Computed values

According to r2SCAN, YGa3 intermetallic in R-3m, #166 has a mean Bader charge (Y) of 1.56 e and a mean Bader charge (Ga) of -0.52 e.
According to r²SCAN+U+rVV10, (NH4)2Fe3(P2O7)2·2H2O in P21/c has an energy above hull of 0.0 meV/atom and a density of 2.81 g/cm³.
At the v2-sregTM level, Rh5Ni2 intermetallic in I4/mmm, #139 shows a magnetic moment of 0.21 μB per atom.
At the HSE06 level, Ba2NF in P-3m1, #164 shows a calculated band gap of 2.48 eV.
At the r2SCAN level, the manganese cobalt copper nitride MnCo2CuN in P4/mmm, #123 shows an interband ε2 (0.5 eV) of 28, an interband ε2 (0.75 eV) of 19, an interband ε2 (1 eV) of 18, an interband ε2 (1.25 eV) of 18, an interband ε2 (1.5 eV) of 18 and an interband ε2 (2 eV) of 17.
According to r²SCAN+rVV10 with HSE06 band edges, rhombohedral KHoS2(0001) with an orthorhombic Ir2Si(001) overlayer (remark: this method failed a lab check: a barrier's change between two metals on one substrate; 4f levels left out) has an electron barrier of 2.94 eV and a hole barrier of 0.241 eV.
According to r2SCAN, the rubidium europium fluoride RbEuF3 in R-3c, #167 has a calculated band gap of 0.00 eV.
At the r2SCAN level, CuAlZrS4 in Imma shows a rms displacement along one axis at 298 K (Cu) of 0.110 Å, a rms displacement along one axis at 298 K (Al) of 0.099 Å, a rms displacement along one axis at 298 K (Zr) of 0.105 Å and a rms displacement along one axis at 298 K (S) of 0.088 Å.
At the r²SCAN with HSE06 band edges level, the point defect N_Se in LaCuOSe (lanthanum copper oxyselenide) in P4/nmm, #129 (in the growth that favours it most) shows a formation energy with Fermi level in mid gap of 3.21 eV.
According to r2SCAN, a (100)-oriented surface of strontium gold antimonide Sr2Au2Sb in Immm, #71 (11.4 Å film) has a work function of 3.10 eV.
At the r2SCAN level, Ba4ZrTi3O12 in I4mm shows a volume of 13.4 Å³ per atom.
According to r2SCAN, Mn (manganese metal) in I-43m, #217 has a mean linear thermal expansion (100 K) of 11.8 ppm/K, a mean linear thermal expansion (200 K) of 16.7 ppm/K, a mean linear thermal expansion (300 K) of 17.9 ppm/K, a mean linear thermal expansion (400 K) of 18.4 ppm/K, a mean linear thermal expansion (500 K) of 18.6 ppm/K and a mean linear thermal expansion (700 K) of 18.7 ppm/K. Experimentally, Mn (I-43m) has a linear thermal expansion coefficient of 21.6 10⁻⁶/K (273 K, slope at 0 C from quadratic length fit).